1. Ga₅NP₃As in Imm2, orthorhombic: LDA volume of the conventional unit cell 363.8 Å³, number of formula units Z 2
2. YbPdCu₄ in F4̄3m, cubic: r²SCAN volume of the conventional unit cell 341.4 Å³, number of formula units Z 4, volume per atom 14.22 Å³